Pd3La2Sb [P63/mmc] / DFT (r2SCAN) / optical reflectivity R at 450 nm: 52 % / optical reflectivity R at 550 nm: 52 % / optical reflectivity R at 633 nm: 56 % / optical reflectivity R at 650 nm: 56 %